{"formula": "monoclinic VInZnF6", "sg": "C2", "xc": "r2SCAN+U", "vibrational Helmholtz free energy at 50 K [meV atom⁻¹]": 43, "vibrational Helmholtz free energy at 100 K [meV atom⁻¹]": 39, "vibrational Helmholtz free energy at 200 K [meV atom⁻¹]": 21, "vibrational Helmholtz free energy at 298 K [meV atom⁻¹]": -7, "vibrational Helmholtz free energy at 600 K [meV atom⁻¹]": -131, "vibrational Helmholtz free energy at 1000 K [meV atom⁻¹]": -353}
{"formula": "triclinic C12H8MnN10", "sg": "P-1", "xc": "r2SCAN+rVV10", "vibrational Helmholtz free energy at 50 K [meV atom⁻¹]": 178, "vibrational Helmholtz free energy at 100 K [meV atom⁻¹]": 176, "vibrational Helmholtz free energy at 200 K [meV atom⁻¹]": 167, "vibrational Helmholtz free energy at 298 K [meV atom⁻¹]": 155, "vibrational Helmholtz free energy at 600 K [meV atom⁻¹]": 93, "vibrational Helmholtz free energy at 1000 K [meV atom⁻¹]": -28}
{"formula": "monoclinic potassium gallium sulfate (KGa(SO4)2)", "sg": "C2/m", "xc": "r2SCAN meta-GGA", "vibrational Helmholtz free energy at 50 K [meV atom⁻¹]": 92, "vibrational Helmholtz free energy at 100 K [meV atom⁻¹]": 90, "vibrational Helmholtz free energy at 200 K [meV atom⁻¹]": 80, "vibrational Helmholtz free energy at 298 K [meV atom⁻¹]": 65, "vibrational Helmholtz free energy at 600 K [meV atom⁻¹]": -15, "vibrational Helmholtz free energy at 1000 K [meV atom⁻¹]": -171}
{"formula": "trigonal MnBaTeO6", "sg": "P312", "xc": "r2SCAN+U", "vibrational Helmholtz free energy at 50 K [meV atom⁻¹]": 71, "vibrational Helmholtz free energy at 100 K [meV atom⁻¹]": 69, "vibrational Helmholtz free energy at 200 K [meV atom⁻¹]": 60, "vibrational Helmholtz free energy at 298 K [meV atom⁻¹]": 44, "vibrational Helmholtz free energy at 600 K [meV atom⁻¹]": -41, "vibrational Helmholtz free energy at 1000 K [meV atom⁻¹]": -207}
{"formula": "Cu2ZnO4", "sg": "I41/amd", "xc": "r2SCAN meta-GGA", "vibrational Helmholtz free energy at 50 K [meV atom⁻¹]": 69, "vibrational Helmholtz free energy at 100 K [meV atom⁻¹]": 68, "vibrational Helmholtz free energy at 200 K [meV atom⁻¹]": 59, "vibrational Helmholtz free energy at 298 K [meV atom⁻¹]": 43, "vibrational Helmholtz free energy at 600 K [meV atom⁻¹]": -42, "vibrational Helmholtz free energy at 1000 K [meV atom⁻¹]": -209}
{"formula": "rhombohedral Mn3Na2Cl8", "sg": "R-3m", "xc": "r2SCAN+U", "vibrational Helmholtz free energy at 50 K [meV atom⁻¹]": 28, "vibrational Helmholtz free energy at 100 K [meV atom⁻¹]": 24, "vibrational Helmholtz free energy at 200 K [meV atom⁻¹]": 4, "vibrational Helmholtz free energy at 298 K [meV atom⁻¹]": -28, "vibrational Helmholtz free energy at 600 K [meV atom⁻¹]": -167, "vibrational Helmholtz free energy at 1000 K [meV atom⁻¹]": -412}
{"formula": "YNi2Ge2", "sg": "I4/mmm", "xc": "r2SCAN meta-GGA", "vibrational Helmholtz free energy at 50 K [meV atom⁻¹]": 31, "vibrational Helmholtz free energy at 100 K [meV atom⁻¹]": 27, "vibrational Helmholtz free energy at 200 K [meV atom⁻¹]": 9, "vibrational Helmholtz free energy at 298 K [meV atom⁻¹]": -21, "vibrational Helmholtz free energy at 600 K [meV atom⁻¹]": -154, "vibrational Helmholtz free energy at 1000 K [meV atom⁻¹]": -391}
{"formula": "BiSc2IrO8", "sg": "Cmmm", "xc": "r2SCAN meta-GGA", "vibrational Helmholtz free energy at 50 K [meV atom⁻¹]": 67, "vibrational Helmholtz free energy at 100 K [meV atom⁻¹]": 66, "vibrational Helmholtz free energy at 200 K [meV atom⁻¹]": 58, "vibrational Helmholtz free energy at 298 K [meV atom⁻¹]": 43, "vibrational Helmholtz free energy at 600 K [meV atom⁻¹]": -40, "vibrational Helmholtz free energy at 1000 K [meV atom⁻¹]": -205}